AgCr3O8 (C2/m) (at 300 K) was studied in r2SCAN+U, where its median speed of the phonons responsible for heat conduction along the easiest heat-flow direction equals 2.0 km/s and its median heat-carrier lifetime in the most thermally conductive direction equals 2.2 ps.